Simulation summary

When Ag7HgZrTa7O24 (R3) is calculated with r2SCANh, the volume of the conventional unit cell (hexagonal axes) is 1463 Å³ and the number of atoms in the cell is 120. When orthorhombic InGaSb4 (F222) is calculated with r2SCAN+rVV10, the unit cell volume is 748.1 Å³, the number of formula units Z is 4 and the volume per atom is 31.17 Å³.